r2SCAN meta-GGA run on La2WO6 [#31] finished: r2SCAN BTE mean free path Λ50 at 50% thermal conductivity accumulation at 300 K = 23.7 nm, four-phonon scattering fraction for heat-carrying modes at 300 K from the Boltzmann transport equation with r2SCAN = 9.1 %
r2SCAN meta-GGA run on EuB2S4 [#14] finished: r2SCAN BTE mean free path Λ50 at 50% thermal conductivity accumulation at 300 K = 22.0 nm, four-phonon scattering fraction for heat-carrying modes at 300 K from the Boltzmann transport equation with r2SCAN = 8.0 %
r2SCAN meta-GGA run on CuVF6 [#2] finished: r2SCAN BTE mean free path Λ50 at 50% thermal conductivity accumulation at 300 K = 11.5 nm, four-phonon scattering fraction for heat-carrying modes at 300 K from the Boltzmann transport equation with r2SCAN = 17.0 %